spin-polarised G₀W₀@r²SCAN predicts that Ba1 Bi2 Fe2 O12 Sr3 (P1, no. 1) (start: r²SCAN) has a margin from the conduction edge up to the lowest empty d level by G0W0 from r2SCAN of 0.15 eV.